DFT results

According to r²SCAN with spin–orbit coupling, sodium diselenide (P63/mmc) (remark: The undoped crystal's own electrons and holes change the coefficient by 10 μV/K or more up to 10¹⁸ per cm³ at 600 K and up to 10¹⁹ at 900 K, and the second set's often at heavier doping and lower temperature too. Those values, of which some even have their sign reversed, hang on the gap, and on giving electrons and holes the same relaxation time. r2SCAN usually makes a gap too narrow. HSE06 gives these bands a gap of 1.27 eV) has an intrinsic thermopower at 600 K with a scattering rate proportional to the density of states of -595 uV/K and an intrinsic thermopower at 900 K with a scattering rate proportional to the density of states of -412 uV/K.
At the r²SCAN level, Ag2GeO6Sc2 (C2/m) (at 600 K) shows a lattice thermal conductivity κ_L of an individual 100 nm crystallite along the a axis of 3.9 W/(m·K), an intragrain lattice thermal conductivity along b for a grain size of 100 nm of 3.5 W/(m·K) and a κ_L along c in a single 100 nm grain of 4.3 W/(m·K).
According to r²SCAN with HSE06 band edges, Cl on the O site in hafnium pyrovanadate (Pa-3) (site 24d at 0.06 0.7 0.41) (remark: further charges may be stable) has a number of unpaired electrons in the +1 charge state of 0.00 and a number of unpaired electrons in the 0 charge state of 1.
At the r²SCAN level, CuH6RhSr (P312) shows a minimum Rh–H interatomic distance of 1.67 angstrom, a minimum Cu–H interatomic distance of 1.79 angstrom and a minimum Sr–H interatomic distance of 2.39 angstrom.
According to r²SCAN+rVV10, C10H10O2S2 (P21) has a conduction-band effective mass along b of 4.1 mₑ, a m_e* at 2° from the (100) plane normal of 5.5 mₑ and an electron effective mass at 2° from the c axis of 16 mₑ.
According to r²SCAN, As2Ga2O7Sr (R32) has a ratio of bulk modulus to shear modulus of 3.13, a longitudinal wave speed c_L of 4.83 km/s, a transverse sound velocity of 2.29 km/s, an average speed of sound of 2.57 km/s, a Debye temp. of 303 K and a glass limit of κ_lat of 0.82 W/(m·K).
According to PBEsol, AlFe8Ti3 (P3m1) has a formation energy per atom of -0.3 eV atom⁻¹.
According to B3PW91, a neutral missing Nb atom in LiNbO6Sc2 (R3) (40-atom cell) has a calculated widest DOS gap near the Fermi level E_F of 2.526 eV, a calculated E_LUMO − E_HOMO of 1.946 eV, a cell spin magnetic moment of 5 μB and a maximum local spin moment of 0.704 μB.
According to r²SCAN, BaHo2O5Pd (P4/mbm) has a 5p orbital population per Ba atom (occupied states) of 5.9, a band center ε_5p − E_VBM of occupied Ba states of -11.45 eV, a 5d orbital population per Ho atom (occupied states) of 1.3, a band center ε_5d − E_VBM of occupied Ho states of -3.11 eV, a 4d orbital population per Pd atom (occupied states) of 8.6 and a band center ε_4d − E_VBM of occupied Pd states of -2.50 eV.
According to r²SCAN, OPScSr (Pmc21) (remark: elastically unstable) has an elastic modulus c11 of 84.8 GPa, an elastic modulus c12 of 60.4 GPa, an elastic modulus c13 of 36.2 GPa, an elastic modulus c22 of 61.0 GPa, an elastic modulus c23 of 30.3 GPa and an elastic modulus c33 of 133 GPa.
At the LDA level, MoNbPtTi (F-43m) shows a calculated band gap of 0.0 eV.
According to DD-RSH-CAM with spin-orbit coupling, CuNaSe3Zr (Pnma) has an offset of the lowest direct gap above the band gap calculated with DD-RSH-CAM of 0.00 eV.
According to Boltzmann equation in r²SCAN, zinc-blende boron nitride has an off-diagonal fraction κ_OD/κ_L at 300 K (BTE, r2SCAN) of 0.00 %, a ratio of κ_L in the most conductive direction to that in the least conductive at 300 K (Boltzmann transport, r²SCAN) of 1.00, a 300 K lattice thermal conductivity (LTC) in the lowest-κ direction from r2SCAN Boltzmann transport calculations of 849.88 W/(m·K), a mean phonon Γ/ω at 300 K (r2SCAN BTE) of 0.00 % and an average lattice thermal conductivity at 300 K (r2SCAN) of 849.88 W/(m·K). Experiment gives BN (F-43m) a thermal conductivity of 760 W/(m K) (cubic, 300 K).
At the r²SCAN level, Al3HfPt4 (R-3m) shows a free-carrier plasma frequency of 4.85 eV, a √⟨v_F²⟩ of 6.82 ×10⁵ m/s, a bulk resistivity × electron mean free path of 15.9 ×10⁻¹⁶ Ω m², a min. plasma freq. of 4.20 eV, a maximum Drude plasma frequency of 5.15 eV and a resistivity–mean free path product along the best axis of 14.7 ×10⁻¹⁶ Ω m².
According to r²SCAN+rVV10, 2H-TaSe2 (P63/mmc) has an interlayer sliding barrier of 1.60 meV/Å^2 and an energy barrier for interlayer sliding at the more resistant gap if two exist of 1.60 meV/Å^2.
At the rev-vdW-DF2 level, AlN3ScY (P3m1) (+2.4% uniaxial strain along [1-100], other dimensions held) shows an E_strain of 6.880 meV per atom and a uniaxial stress (+ tensile, − compressive) of 8.058 GPa.